a calculation of effective masses (r²SCAN on HSE06+D3's structure, without spin-orbit coupling) predicts that LaHgI5 (Cm, No. 8) has an average hole effective mass of 2.34 m_e, an electron effective mass for density of states calculations of 1.23 m_e, a lightest principal electron mass of 0.45 m_e, a largest principal value of the conduction-band effective mass tensor of 20.31 m_e, a CB to CB+1 separation ΔE at the CBM k-point of 0.41 eV and a valence-band DOS effective mass of 3.07 m_e.